DFT results

Calculations on Ni6SnAs (P4/mmm) with r²SCAN yield an unscreened free-electron (Drude) plasma energy of 2.92 eV, a smallest eigenvalue of the unscreened plasma frequency tensor of 2.59 eV, a lowest plasmon frequency of 17.61 eV, a plasmonic quality factor −ε_1/ε_2 at 633 nm of 0.58, a solar absorptivity of the opaque material of 37 % and a T_vis of a 10 nm film of 25 %.

Calculations on interstitial Te in Cd4Te3Se (Pmm2) with r2SCAN+rVV10 with HSE06 band edges yield a 0–0 transition energy for electron capture starting from charge state +1 of 1.23 eV, a reorganisation energy λ for electron capture by a centre of charge +1 of 0.25 eV, an average phonon energy ⟨ħω⟩ for electron trapping at a defect of charge +1 of 15 meV, a lower limit on the Huang–Rhys factor for electron capture by a center of charge +1 of 16.9, a classical NMP barrier (e⁻ capture, initial charge state +1) of 0.98 eV and an E_em (radiative e⁻ capture, initial charge +1) of 0.98 eV.

Calculations on a RhAg2F8(100) slab (C2/m) (film thickness 4.8 Å) with HISS (remark: doubtful: this k-mesh is coarse for a metal) yield a work function φ of 7.9 eV.

With r²SCAN, we obtain for Mg4In (I4/m) a plasma frequency ω_p of 7.25 eV, an rms electron group velocity at E_F of 10.8 ×10⁵ m/s, a λ × ρ_0 of 10.8 ×10⁻¹⁶ Ω m², a lowest plasma frequency ω_p of 7.16 eV, a largest principal value of ω_p of 7.43 eV and an electrical resistivity times electron mean free path (ρ·λ) for transport along the best axis of 10.2 ×10⁻¹⁶ Ω m².

Calculations on MgTaCu2 (Fm-3m) with LDA yield a lowest q = 0 optical phonon frequency ν_opt (minus sign if imaginary) of 143.7 cm⁻¹.

Calculations on Ca2MgTaO6 (P21/c) with r²SCAN yield an incompressibility of 137 GPa.

With r2SCAN+rVV10, we obtain for C12H9Cl5FeN3P3 (P21/m) an E_hull of 311 meV/atom, a cohesion energy of 4.69 eV atom⁻¹ and a density of 1.88 g/cm^3.

With rev-vdW-DF2, we obtain for CsTi3Bi5 (P6/mmm) an incompressibility of 29 GPa.

With r²SCAN, we obtain for Ni4Ga3Si (R3) a mean net atomic charge of Ni from Bader analysis of -0.34 e, a mean net atomic charge of Ga from Bader analysis of 0.36 e and a mean net atomic charge of Si from Bader analysis of 0.29 e.

Calculations on holes in La2Zr2O5S2 (I4/mmm) with HSE06 with spin–orbit coupling yield a 300 K Seebeck coefficient when doped to 1e+18 carriers per cubic centimeter of 498 μV/K, a 300 K Seebeck coefficient when doped to 1e+19 carriers per cubic centimeter of 301 μV/K, a 300 K Seebeck coefficient when doped to 1e+20 carriers per cubic centimeter of 129 μV/K and a 300 K Seebeck coefficient when doped to 1e+21 carriers per cubic centimeter of 31 μV/K.

Calculations on YFeIn5 (P4/mmm) with PET-OMat-S (machine-learned potential) (remark: not the ground state) yield an isotropic shear modulus μ (Hill approximation) of 30.55 GPa, an E_VRH of 75.65 GPa, an elastic stiffness c11 of 86.75 GPa, an elastic stiffness c12 of 17.81 GPa, an elastic stiffness c13 of 33.96 GPa and an elastic stiffness c33 of 91.11 GPa.

With r2SCAN+rVV10, we obtain for a cubic RhSi(100)/cubic TiW(100) [bcc (100)] stack a work of separation of 4.42 J m-2, a shortest nearest-neighbor distance across the interface of 2.47 Å and a work function difference (film minus the substrate) of 0.785 eV.